According to DFT-PBE, MnFeGe (P63/mmc) (remark: other calculations of this phase find no net moment) has a net moment per formula unit of 2.74 μB.

According to BEEF-vdW, GdInTeO6 (P321) (remark: the magnetic order is undecided) has a total magnetic moment per formula unit of 2.33 μB.

According to r²SCANh, O4PtTi (Cmmm) has a net magnetic moment per f.u. of 0.00 μ_B.

According to DFT-r2SCAN, CrCu2S4Sn (I-42m) (remark: other calculations of this phase find no net moment) has a net magnetic moment of 4.0 μB/formula unit.

At the AM05 level, Co2GaLa (R-3m) (remark: other calculations of this phase find no net moment) shows a total spin moment per formula unit of 0.62 μB.

According to DFT-PBEsol, PbSe2Ta (P-6m2) has a net magnetic moment per f.u. of 0.00 μ_B.

At the DFT-r2SCAN level, BaCrHfO6 (P-1) shows a net magnetic moment per f.u. of 0.00 μ_B.

At the rVV10 level, MoS4Te (P2/m) shows a net moment per formula unit of 0.49 μB.